Computed values

BaMg2FeH8 (P-3m1) by r2SCAN meta-GGA => ω_max 1890 cm^-1, average phonon wavenumber 777 cm^-1, Debye temperature from the mean phonon frequency 1490 K, largest phonon DOS gap 532 cm^-1, zero-point vibrational energy 144.5 meV/atom, heat capacity per unit mass at constant volume and 298 K 0.568 kJ/(kg K)